Simulation summary

Ca13Sr3 (Amm2) by r²SCAN => nearest neighbours (Ca–Ca) 3.89 Å, nearest neighbours (Sr–Sr) 3.98 Å
CaGeO2(OH)2 (Cc) by r²SCAN => quadrupole coupling size (Ge) 39.0 MHz, highest NQR line (Ge) 6.21 MHz
Te2Se (P-3m1) by r2SCAN+rVV10 => interband ε2 (3 eV) 1.5, interband ε2 (5 eV) 0.41
CdAg2SiTe2Se2 (C2), (100) surface plane, a half-occupied layer of Ag termination above Te, from the bulk band edges by r2SCAN+rVV10 => surface electron affinity 4.16 eV
Y3O4Br (Cmcm), interstitial Br (Br_i), under the most favorable growth conditions for the defect by r2SCAN with HSE06 band edges => formation energy with Fermi level at valence band top (charge +1) 0.59 eV, formation energy with Fermi level at valence band top (charge 0) 2.65 eV, formation energy with Fermi level at valence band top (charge -1) 5.05 eV
C12H16CdN2Se8 (C2/m) by rVV10 => formation energy 0.06 eV/atom
Cu2SrSe2 (P-3m1) by r²SCAN => nearest neighbours (Cu–Se) 2.50 Å, nearest neighbours (Sr–Se) 3.07 Å
Ge–Sb–Te–Se glass (19 at.% Ge, 28 at.% Sb, 32 at.% Te and 21 at.% Se) by r2SCAN+rVV10 (remark: a learned potential made the glass; this method failed its lab check; its conductivities tend to be low) => Allen-Feldman thermal conductivity (100 K) 0.147 W/(m K), Allen-Feldman thermal conductivity (150 K) 0.153 W/(m K), Allen-Feldman thermal conductivity (200 K) 0.156 W/(m K), Allen-Feldman thermal conductivity (250 K) 0.157 W/(m K), Allen-Feldman thermal conductivity (400 K) 0.159 W/(m K), Allen-Feldman thermal conductivity (500 K) 0.159 W/(m K)
Ag2TeO3 (P21/c), missing Ag atom (V_Ag), at (0.26, 0.75, 0.89) on a 4e lattice site by r2SCAN with HSE06 band edges (remark: further charges may be stable) => zero phonon line (electron capture at charge 0) 2.50 eV, relaxation energy (electron capture at charge 0) 0.80 eV, mean phonon energy (electron capture at charge 0) 38 meV, classical barrier to nonradiative capture (electron capture at charge 0) 0.90 eV, emission peak if radiative (electron capture at charge 0) 1.70 eV, emission width at 300 K (electron capture at charge 0) 0.52 eV
VPS4 (C2/m), (001) surface, ending in 2 S over S by r2SCAN+rVV10 => cleavage energy 18.0 meV/Å², tensile surface stress averaged over directions 0.1 N/m
Ga3Ni2Sc3 (P-62m) by r²SCAN => plasma frequency 4.07 eV, rms Fermi velocity 4.18 ×10⁵ m/s, resistivity times mean free path 13.6 ×10⁻¹⁶ Ω m², lowest plasma frequency 2.82 eV, highest plasma frequency 5.81 eV, resistivity times mean free path along best axis 7.01 ×10⁻¹⁶ Ω m²
HfZn2O4 (Fd-3m) by vdW-DF3-opt2 (remark: doubtful) => hole mass (harmonic mean over directions) 1.681 m_e
CoTi3Sn2P6O24 (P1) by r2SCAN+U => energy above hull 5 meV/atom, density 3.57 g/cm³, formation energy with spin-orbit coupling -2.562 eV/atom
RbSrSb (P63/mmc), on the lattice of KSrSb by PBEsol => shear modulus (Hill average) 20.69 GPa, Young's modulus (Hill average) 50.83 GPa, elastic constant C11 62.89 GPa, elastic constant C12 23.93 GPa, elastic constant C13 16.55 GPa
Ni2MgO3 (P-3m1) by r2SCAN+U => field gradient Vzz (Mg) 0.152 ×10²¹ V/m², field gradient's asymmetry (Mg) 0.00, quadrupole coupling size (Mg) 0.729 MHz, highest NQR line (Mg) 0.219 MHz, field gradient Vzz (Ni) 0.063 ×10²¹ V/m², field gradient's asymmetry (Ni) 0.00
ZnNiSrBa (R3m) by r2SCAN+rVV10 => states at the Fermi level per eV per atom of its element (Ba 5d) 0.61, states at the Fermi level per eV per atom of its element (Sr 4d) 0.53, states at the Fermi level per eV per atom of its element (Ni 3d) 0.31, states at the Fermi level per eV per atom of its element (Zn 3d) 0.007